{"compound": "amorphous 58.7Ta2O5·41.3GeO2", "method": "r²SCAN+rVV10", "remark": "a learned potential made the glass; this method failed its lab check; its conductivities tend to be low", "Allen-Feldman thermal conductivity (600 K) [W/(m K)]": 0.757}
{"compound": "luzonite Ga3AlAs4", "space_group": "P-43m", "method": "r²SCAN", "remark": "signs depend on the cell's orientation", "piezoelectric strain coefficient (d14) [pC/N]": -3.3}
{"compound": "Ba2AuSn", "space_group": "P4/mmm, #123", "method": "r²SCAN", "permittivity at 633 nm (ε1)": -2.1, "permittivity at 633 nm (ε2)": 18}
{"compound": "MgZnO (18.75% Mg)/MgZnO (6.25% Mg) interface on GaN(0001)", "method": "HSE06+SOC", "electron barrier from the first layer into the second [eV]": -0.164, "calculated first layer's gap [eV]": 2.844, "calculated second layer's gap [eV]": 2.592}